F on the O site (FO) in rhombohedral Ba₂Mg(BO₃)₂ in R-3m, #166 was studied in hybrid DFT (HSE06), where its transition level (+/-) above E_v equals 4.15 eV and its transition level (+/-) below E_c equals 2.46 eV. Within DFT (r2SCAN), a complex of Sc on the Hf site and Y on the Hf site (ScHf–YHf) in monoclinic HfO₂ in P2₁/c, #14 (remark: the host may rearrange around Sc_Hf–Y_Hf(+1)) is found to have a donor level (+/0) above E_v of -0.02 eV. Within hybrid DFT (HSE06), Mn on the Ca site (MnCa) in monoclinic Ca₄Si₂O₇F₂ in P2₁/c, #14 (4e site (0.03, 0.08, 0.32)) (remark: further charges may be stable) is found to have a double donor level (2+/+) above E_v of 0.45 eV, a double donor level (2+/+) below E_c of 6.00 eV, a donor level (+/0) above E_v of 2.04 eV and a donor level (+/0) below E_c of 4.42 eV. S on N's site next to Si on Al's site in wurtzite AlN in P63mc was studied in DFT (r2SCAN), where its double donor level (2+/+) above E_v equals 3.54 eV and its donor level (+/0) above E_v equals 3.82 eV. Interstitial H (Hᵢ) in monoclinic Cu₂Al₂SeS₃ in C2, #5 was studied in hybrid DFT (HSE06), where its transition level (+/-) above E_v equals 1.13 eV and its transition level (+/-) below E_c equals 1.72 eV. Ho on the Cd site (HoCd) in monoclinic CdPtGeO₅ in C2/c, #15 was studied in DD-RSH-CAM (remark: further charges may be stable; 4f levels left out), where its donor level (+/0) above E_v equals 2.46 eV and its donor level (+/0) below E_c equals 0.95 eV. Cu on Nb's site in Cu6TaNbSe8 in F-43m was studied in hybrid DFT (HSE06), where its donor level (+/0) above E_v equals 0.03 eV, its donor level (+/0) below E_c equals 2.27 eV, its acceptor level (0/-) above E_v equals 0.74 eV, its acceptor level (0/-) below E_c equals 1.55 eV, its double acceptor level (-/2-) above E_v equals 1.88 eV and its double acceptor level (-/2-) below E_c equals 0.42 eV. Within hybrid DFT (HSE06), a vacancy of Te next to a vacancy of Te in zinc-blende CdTe in F-43m is found to have a transition level (4+/2+) above E_v of 0.36 eV, a transition level (4+/2+) below E_c of 1.15 eV, a transition level (2+/0) above E_v of 1.11 eV and a transition level (2+/0) below E_c of 0.41 eV. A complex of Be on the Ga site and C on the O site (BeGa–CO) in monoclinic Ga₂O₃ was studied in hybrid DFT (HSE06) (remark: Be_Ga–C_O(+5) has rearranged away from the named sites; Be_Ga–C_O(+5) may not be converged), where its transition level (5+/3+) above E_v equals 2.20 eV and its transition level (5+/3+) below E_c equals 1.99 eV. A Ba vacancy defect (VBa) in rhombohedral Ba₂SrTeO₆ in R-3, #148 was studied in hybrid DFT (HSE06) (remark: further charges may be stable), where its acceptor level (0/-) above E_v equals 0.77 eV, its acceptor level (0/-) below E_c equals 4.51 eV, its double acceptor level (-/2-) above E_v equals 0.93 eV and its double acceptor level (-/2-) below E_c equals 4.35 eV. A complex of Cl on the O site and an O vacancy defect (ClO–VO) in cuprite (Cu₂O) was studied in hybrid DFT (HSE06), where its donor level (+/0) above E_v equals 1.32 eV, its donor level (+/0) below E_c equals 0.71 eV, its acceptor level (0/-) above E_v equals 1.39 eV and its acceptor level (0/-) below E_c equals 0.64 eV. A Ba vacancy defect (VBa) in tetragonal Ba₃Hf₂O₇ in I4/mmm, #139 (4e site (0, 0, 0.19)) was studied in hybrid DFT (HSE06), where its acceptor level (0/-) above E_v equals 0.48 eV, its acceptor level (0/-) below E_c equals 4.70 eV, its double acceptor level (-/2-) above E_v equals 0.78 eV and its double acceptor level (-/2-) below E_c equals 4.40 eV. Cl on the S site (ClS) in orthorhombic Sc₂SeS₂ in Immm, #71 was studied in hybrid DFT (HSE06), where its donor level (+/0) above E_v equals 2.11 eV and its donor level (+/0) below E_c equals 0.02 eV. Within r2SCAN+rVV10 with HSE06 band edges, Cr on the Sn site (CrSn) in tetragonal Ag₂BeSnSe₄ in I-4, #82 is found to have an acceptor level (0/-) above E_v of 1.05 eV and an acceptor level (0/-) below E_c of 0.38 eV. Within r2SCAN with HSE06 band edges, F on the O site (FO) in scheelite-type SrCrO₄ (remark: further charges may be stable) is found to have a donor level (+/0) above E_v of 2.37 eV and a donor level (+/0) below E_c of 1.48 eV. Within hybrid DFT (HSE06), Sb on the Sn site (SbSn) in trigonal Ti₂SnO₆ in P-31m, #162 is found to have a transition level (+/-) above E_v of 3.06 eV and a transition level (+/-) below E_c of 0.41 eV. Within r2SCAN with HSE06 band edges, an O vacancy defect (VO) in monoclinic Ta₃O₆N in Cm, #8 (Wyckoff position 2a (0.97, 0, 0.57)) (remark: further charges may be stable; By its imaginary polar vibration the perfect crystal would distort at 0 K, and these numbers are for the undistorted form) is found to have a double donor level (2+/+) above E_v of 3.31 eV, a double donor level (2+/+) below E_c of 0.01 eV, a donor level (+/0) above E_v of 3.32 eV and a donor level (+/0) below E_c of 0.00 eV. F on O's site in In2O3 in Pbcn (site 4c at 0 0.96 0.25) was studied in r2SCAN with HSE06 band edges (remark: Its formation energy is below zero at every Fermi level, so either the crystal takes up this defect in bulk, or a competing phase that would limit it isn't listed), where its donor level (+/0) above E_v equals 2.46 eV and its donor level (+/0) below E_c equals 0.01 eV. N on the O site (NO) in triclinic YCuW₂O₈ in P-1, #2 (on the 2i (0.46, 0.3, 0.52) site) was studied in r2SCAN with HSE06 band edges (remark: further charges may be stable), where its acceptor level (0/-) above E_v equals 0.58 eV and its acceptor level (0/-) below E_c equals 1.78 eV. Si on N's site in Ba2VN3 in Cmce (site 8f at 0 0.1 0.37) was studied in r2SCAN with HSE06 band edges, where its triple donor level (3+/2+) above E_v equals 0.39 eV, its triple donor level (3+/2+) below E_c equals 2.01 eV, its double donor level (2+/+) below E_c equals 1.79 eV, its donor level (+/0) above E_v equals 0.91 eV and its donor level (+/0) below E_c equals 1.49 eV. Within r2SCAN with HSE06 band edges, a Cu vacancy defect (VCu) in monoclinic Cu₂HgSnSeS₃ in Cm, #8 is found to have an acceptor level (0/-) above E_v of 0.05 eV and an acceptor level (0/-) below E_c of 0.57 eV. Within DFT (r2SCAN), Nb on the Si site (NbSi) in melt-quenched amorphous HfSiO₄ (mean of the individual site values) (remark: the same calculation in HSE06 failed its lab check; a learned potential made the glass) is found to have a donor level (+/0) above E_v of 3.15 eV and an acceptor level (0/-) above E_v of 3.86 eV. An Al vacancy defect (VAl) in rhombohedral MgAl₂TiO₆ in R3, #146 (Wyckoff position 3a (0, 0, 0.71)) was studied in r2SCAN with HSE06 band edges (remark: further charges may be stable), where its acceptor level (0/-) above E_v equals 1.28 eV, its acceptor level (0/-) below E_c equals 3.96 eV, its triple acceptor level (2-/3-) above E_v equals 2.09 eV and its triple acceptor level (2-/3-) below E_c equals 3.15 eV. Within r2SCAN with HSE06 band edges, Cs vacancy in Cs4Mg3H10 in Cmce (site 8f at 0 0.05 0.36) is found to have a transition level (+/-) above E_v of 1.90 eV and a transition level (+/-) below E_c of 2.37 eV. Zr on the Sn site (ZrSn) in melt-quenched amorphous ZnSnO₃ (mean of the individual site values) was studied in hybrid DFT (HSE06) (remark: this method failed its lab check; a learned potential made the glass), where its donor level (+/0) above E_v equals 0.51 eV and its donor level (+/0) below E_c equals 2.00 eV. Si on the Al site (SiAl) in monoclinic Ag₂Al₂SeS₃ in C2, #5 was studied in DD-RSH-CAM, where its transition level (+/-) above E_v equals 3.17 eV and its transition level (+/-) below E_c equals 0.39 eV. Within r2SCAN+rVV10 with HSE06 band edges, interstitial As in CuAu-ordered InAlAs2 in P-4m2 is found to have a donor level (+/0) above E_v of 0.74 eV, a donor level (+/0) below E_c of 0.79 eV, an acceptor level (0/-) above E_v of 0.91 eV and an acceptor level (0/-) below E_c of 0.61 eV. Within DD-RSH-CAM, Se vacancy in Hg2P2Se6 in C2/c (site 8f at 0.21 0.11 0.16) is found to have a transition level (0/2-) above E_v of 2.09 eV and a transition level (0/2-) below E_c of 0.04 eV. A Cs vacancy defect (VCs) in orthorhombic CsTmZnTe₃ in Cmcm, #63 was studied in hybrid DFT (HSE06) (remark: 4f levels left out), where its acceptor level (0/-) above E_v equals 0.05 eV and its acceptor level (0/-) below E_c equals 2.04 eV. B on Dy's site in Dy2O3 in Ia-3 (site 8a at 0 0 0) was studied in hybrid DFT (HSE06) (remark: 4f levels left out), where its transition level (4+/3+) above E_v equals 0.68 eV, its transition level (4+/3+) below E_c equals 4.80 eV, its donor level (+/0) above E_v equals 0.96 eV, its donor level (+/0) below E_c equals 4.52 eV, its acceptor level (0/-) above E_v equals 5.11 eV and its acceptor level (0/-) below E_c equals 0.37 eV. Within r2SCAN with HSE06 band edges, a native Cu interstitial (Cuᵢ) in monoclinic Cu₂HfTe₃ in C2/m, #12 is found to have a donor level (+/0) above E_v of 0.49 eV and a donor level (+/0) below E_c of 0.06 eV. Within hybrid DFT (HSE06), C on the N site (CN) in orthorhombic In₂AlN₃ in Cmc2₁, #36 (8b site (0.15, 0.18, 0.6)) is found to have an acceptor level (0/-) above E_v of 1.10 eV and an acceptor level (0/-) below E_c of 0.96 eV.